[r²SCAN+U] ScWO4 in Cmmm: K0 = 218 GPa
[DFT (r2SCAN)] BaMg2Pt2 in I4/mmm: K0 = 70 GPa
[DFT (r2SCAN)] Sc2SbS in P63/mmc: K0 = 84 GPa
[r²SCAN+rVV10] C10H13NO6 in P1: K0 = 17 GPa
[DFT (r2SCAN)] Y3Ir2Si4 in C2/m: K0 = 117 GPa
[DFT (r2SCAN)] TcAlSi in I4mm: K0 = 206 GPa
[DFT (r2SCAN)] Mg5In5Sn2 in C2/m: K0 = 47 GPa
[SevenNet-l3i5 (machine-learned potential)] CsZnScF6 in P312: K0 = 29 GPa
[DFT (r2SCAN)] Cs5NiAs2 in P-3m1: K0 = 9 GPa
[DFT (r2SCAN)] Sr2HgSn in Fm-3m: K0 = 33 GPa
[Stillinger-Weber (force field)] Zn2Hg2SSe3 in P3m1: K0 = 64 GPa
[PET-OMat-S (machine-learned potential)] Ti2Co2Pd2GaAl in P-4m2: K0 = 150 GPa
[DFT (r2SCAN)] Sr6Ag5Zn in Cmmm: K0 = 31 GPa
[DFT (r2SCAN)] La6Co5GeC5 in P-1: K0 = 90 GPa
[PET-OMat-S (machine-learned potential)] ScPd2Cu in I4/mmm: K0 = 133 GPa
[DFT (r2SCAN)] Ca19In8N7 in Fm-3m: K0 = 51 GPa
[r²SCAN+U] gamma-Ni2SiO4: K0 = 225 GPa; vs experiment: bulk modulus 216 GPa (γ (spinel), adiabatic, ultrasonic)
[DFT (r2SCAN)] PtB in P-3m1: K0 = 212 GPa
[DFT (r2SCAN)] CuRhF6 in R-3: K0 = 55 GPa
[DFT (r2SCAN)] Cu2ZrAl in P4/mmm: K0 = 119 GPa
[DFT (r2SCAN)] MnCoGe in P63mc: K0 = 132 GPa
[revPBE, Reuss's bound, as under hydrostatic pressure] Mn3O4 in I41/amd: K0 = 96 GPa; vs experiment: bulk modulus 137 GPa (hausmannite, powder, isothermal, K' assumed 4, diamond anvil cell XRD)
[r²SCAN+rVV10] Mg2ZnP2 in P3m1: K0 = 73 GPa
[DFT (r2SCAN)] SrMgNiZn2 in Imm2: K0 = 51 GPa